Computed values

zirconium manganese germanide (ZrMnGe) [I4/mmm], +1.5% strain applied along the [001] axis by SCAN => density of states within about 0.2 eV of the Fermi level 0.724 states/eV per atom, spin polarisation near the Fermi level -31.17 %, largest spin moment on one atom 2.703 μB
TaSeTe [P3m1], 2D form, 4 ML by r²SCAN+D3(BJ) => density of states within about 0.2 eV of the Fermi level 0.621 states/eV per atom
AuPd2Sn intermetallic [I-4m2], in the AuAg2Sn lattice by r2SCAN => density of states within about 0.2 eV of the Fermi level 0.499 states/eV per atom, mean Fermi velocity 7.700 10⁵ m/s, Drude plasma energy (mean over directions) 6.612 eV, Drude plasma energy (in the basal plane) 6.585 eV, Drude plasma energy (along c) 6.665 eV, resistivity times mean free path, ρλ (mean over directions) 9.212 10⁻¹⁶ Ω m²
V5Nb3 intermetallic [P4/mmm] by PBEsol => density of states within about 0.2 eV of the Fermi level 1.578 states/eV per atom
BaSrF2 [R-3m] by r²SCAN+SOC => density of states within about 0.2 eV of the Fermi level 0.259 states/eV per atom, mean Fermi velocity 2.885 10⁵ m/s
Eu2CuZn intermetallic [R3m] by HSE06+D3(BJ) => density of states within about 0.2 eV of the Fermi level 0.640 states/eV per atom, spin polarisation near the Fermi level 32.41 %, largest spin moment on one atom 7.084 μB
Pd2Ni3In2 intermetallic [C2/m] by r²SCAN+SOC => density of states within about 0.2 eV of the Fermi level 0.676 states/eV per atom
lead mercury sulfide (Pb3HgS4) [P4/mmm] by MS-B86bl => density of states within about 0.2 eV of the Fermi level 0.070 states/eV per atom
Cs2MoBr5 [P4/mmm] by LDA (remark: not the ground state) => density of states within about 0.2 eV of the Fermi level 0.463 states/eV per atom, spin polarisation near the Fermi level 100 %, largest spin moment on one atom 2.277 μB
Pt4Ni intermetallic [I4/mmm] by r2SCAN => density of states within about 0.2 eV of the Fermi level 1.006 states/eV per atom, largest spin moment on one atom 1.075 μB
scandium palladium germanide (ScPd6Ge2) [P-62m] by r²SCAN+rVV10 => density of states within about 0.2 eV of the Fermi level 0.275 states/eV per atom
ZrCoZn [Imma] by r2SCAN => density of states within about 0.2 eV of the Fermi level 1.049 states/eV per atom, shear modulus (Hill average) 67.89 GPa, Young's modulus (Hill average) 177.3 GPa, Poisson's ratio (Hill average) 0.306, longitudinal speed of sound in a polycrystal 5.482 km/s, transverse speed of sound in a polycrystal 2.898 km/s
Ca6PdBi2 intermetallic [P-62m], (10-10) surface plane, 21.7 Å thick film by r2SCAN => density of states within about 0.2 eV of the Fermi level 0.570 states/eV per atom
nickel silicide (Ni3Si) [P6_3/mmc] by WC => density of states within about 0.2 eV of the Fermi level 0.600 states/eV per atom
barium copper silicide (BaCuSi) [P6_3/mmc] by LDA => density of states within about 0.2 eV of the Fermi level 0.706 states/eV per atom
hafnium palladium silicide (Hf2PdSi2) [Immm], (100) surface plane, 7.6 Å thick film by r²SCAN+SOC => density of states within about 0.2 eV of the Fermi level 0.756 states/eV per atom
Nb3WMo2 intermetallic [Cm], (010) surface plane, 8.0 Å thick film by r2SCAN => density of states within about 0.2 eV of the Fermi level 0.980 states/eV per atom
L12 CrPd3 [Pm-3m] by HSEsol (remark: not the ground state) => density of states within about 0.2 eV of the Fermi level 1.002 states/eV per atom, spin polarisation near the Fermi level 66.66 %, largest spin moment on one atom 3.665 μB
Gd2AgZn intermetallic [P4/mmm], (001) biaxial strain, ε∥ = +2%, ε⊥ = 0 by MS-B86bl => density of states within about 0.2 eV of the Fermi level 0.774 states/eV per atom, mean Fermi velocity 3.386 10⁵ m/s, spin polarisation near the Fermi level 20.25 %, largest spin moment on one atom 7.004 μB
TiPt5 intermetallic [Cmmm] by PBEsol => density of states within about 0.2 eV of the Fermi level 0.811 states/eV per atom, shear modulus (Hill average) 105.2 GPa, Young's modulus (Hill average) 279.2 GPa, Poisson's ratio (Hill average) 0.328, longitudinal speed of sound in a polycrystal 4.643 km/s, transverse speed of sound in a polycrystal 2.351 km/s
Ti3Cu4SiGe [P-6] by vdW-DF-C09 => density of states within about 0.2 eV of the Fermi level 0.474 states/eV per atom
calcium iron cobalt carbide (CaFeCoC2) [I-4m2], (100) surface plane, 5.1 Å thick film by LDA => density of states within about 0.2 eV of the Fermi level 0.456 states/eV per atom
La2AgSi3 [P-6m2] by MVS => density of states within about 0.2 eV of the Fermi level 0.486 states/eV per atom
niobium molybdenum sulfide (NbMoS4) [Amm2] by HSE06+D3(BJ) => density of states within about 0.2 eV of the Fermi level 0.299 states/eV per atom
B4N2PAs [P3m1] by LDA => density of states within about 0.2 eV of the Fermi level 0.067 states/eV per atom
Mo5Al2C2N [R-3m], at 10 gigapascals by PBEsol => density of states within about 0.2 eV of the Fermi level 0.757 states/eV per atom
Ni4ZnAl intermetallic [C2/m] by PBEsol => density of states within about 0.2 eV of the Fermi level 0.797 states/eV per atom, shear modulus (Hill average) 67.59 GPa, Young's modulus (Hill average) 181.2 GPa, Poisson's ratio (Hill average) 0.340, longitudinal speed of sound in a polycrystal 5.871 km/s, transverse speed of sound in a polycrystal 2.888 km/s
titanium germanide (TiGe3) [Cmcm] by HSE06 (remark: doubtful: the k-mesh, or the interpolation on it, may be too coarse) => density of states within about 0.2 eV of the Fermi level 0.271 states/eV per atom
B11 TiAu, under biaxial strain of +2% in the (001) plane by PBEsol => density of states within about 0.2 eV of the Fermi level 0.546 states/eV per atom, mean Fermi velocity 3.805 10⁵ m/s, energy relative to the unstrained cell 7.777 meV/atom, mean in-plane stress, positive in tension 3.936 GPa
HfTiCu intermetallic, (110)-oriented slab, ca. 11 Å thick, outermost copper exchanged for gold by r2SCAN => density of states within about 0.2 eV of the Fermi level 0.626 states/eV per atom, spin polarisation near the Fermi level 8.03 %, largest spin moment on one atom 1.103 μB
BaAuSiGe2 [I4mm] by HSEsol+SOC => density of states within about 0.2 eV of the Fermi level 0.189 states/eV per atom
vanadium germanide (V5Ge) [Cmmm], in the Nb5Ge lattice by PBEsol => density of states within about 0.2 eV of the Fermi level 1.249 states/eV per atom, Drude plasma energy (mean over directions) 2.438 eV, resistivity times mean free path, ρλ (mean over directions) 17.73 10⁻¹⁶ Ω m²